Computed values

Within r²SCAN, Rb(H2SO4)(HSO4) [P21/c] is found to have an electron effective mass at 16° from the normal to the ab plane of 0.53 m_e, an effective electron mass in the b direction of 0.55 m_e and an electron mass 16° off the a-axis of 0.56 m_e.